{"compound": "Mg₂ZrO₄", "space_group": "C2/m", "method": "PET-OMAD-S (machine-learned potential)", "lowest q = 0 optical phonon frequency ν_opt (minus sign if imaginary) [cm^-1]": 147.5, "orientation-averaged phonon thermal conductivity at room temperature [W/(m·K)]": 11.92, "direction-averaged lattice contribution to the thermal conductivity at room temperature with every element isotopically pure [W/(m·K)]": 12.06}